Computed values

We ran r²SCAN+U on trigonal SrCeInBr6 in P-31c, #163 and found that its opposite-spin valence band edge below the VBM is 0.20 eV and its opposite-spin conduction band edge above the CBM is 0.85 eV.

We ran r²SCAN+U on monoclinic Tl2UI4Br2 in C2/m, #12 and found that its opposite-spin valence band edge below the VBM is 0.25 eV and its opposite-spin conduction band edge above the CBM is 1.05 eV.

We ran r²SCAN+U on Co2SiO4 in Fd-3m and found that its opposite-spin valence band edge below the VBM is 0.12 eV and its opposite-spin conduction band edge above the CBM is 0.94 eV.

We ran r²SCAN+rVV10 on monoclinic C12H16CuN4O4 in P21/c, #14 and found that its opposite-spin valence band edge below the VBM is 0.33 eV and its opposite-spin conduction band edge above the CBM is 1.25 eV.

We ran r²SCAN+U+rVV10 on monoclinic VCl3·6H2O in P21/c, #14 and found that its opposite-spin valence band edge below the VBM is 1.22 eV and its opposite-spin conduction band edge above the CBM is 1.26 eV.

When triclinic Co4TeO8 in P-1, #2 is calculated with r²SCAN+U, the opposite-spin valence band edge below the VBM is 0.02 eV and the opposite-spin conduction band edge above the CBM is 0.26 eV.

We ran r²SCAN+U+rVV10 on Cr(NH3)4(OH)Cl2·2H2O in P-1 and found that its opposite-spin valence band edge below the VBM is 0.72 eV and its opposite-spin conduction band edge above the CBM is 0.41 eV.

When trigonal CsRbNbCl6 in P-31c, #163 is calculated with r²SCAN+rVV10, the opposite-spin valence band edge below the VBM is 2.47 eV and the opposite-spin conduction band edge above the CBM is 0.43 eV.

We ran r²SCAN+U on monoclinic K2LiPuBr6 in P21/c, #14 and found that its opposite-spin valence band edge below the VBM is 1.09 eV and its opposite-spin conduction band edge above the CBM is 1.71 eV.

We ran DFT (r2SCAN) on cubic Eu3Sb5O12 in I-43m, #217 and found that its opposite-spin valence band edge below the VBM is 0.13 eV and its opposite-spin conduction band edge above the CBM is 3.31 eV.

When Fe3V2W(PO4)6 in R3 is calculated with r²SCAN+U, the opposite-spin valence band edge below the VBM is 0.35 eV and the opposite-spin conduction band edge above the CBM is 0.19 eV.

When triclinic C12H14N4NiO6 in P-1, #2 is calculated with r²SCAN+rVV10, the opposite-spin valence band edge below the VBM is 0.39 eV and the opposite-spin conduction band edge above the CBM is 0.02 eV.

We ran r²SCAN+U on tetragonal CsK2CrO4 in I-42m, #121 and found that its opposite-spin valence band edge below the VBM is 2.39 eV and its opposite-spin conduction band edge above the CBM is 0.86 eV.

When hexagonal NpF3 (neptunium trifluoride) in P63/mmc, #194 is calculated with r²SCAN+U, the opposite-spin valence band edge below the VBM is 4.13 eV and the opposite-spin conduction band edge above the CBM is 0.87 eV.

When monoclinic Ba2GdTaO6 (barium gadolinium tantalate) in C2/m, #12 is calculated with DFT (r2SCAN), the opposite-spin valence band edge below the VBM is 0.17 eV and the opposite-spin conduction band edge above the CBM is 0.23 eV.

We ran DFT (r2SCAN) on SrV3O9 in C2221 and found that its opposite-spin valence band edge below the VBM is 0.08 eV and its opposite-spin conduction band edge above the CBM is 2.53 eV.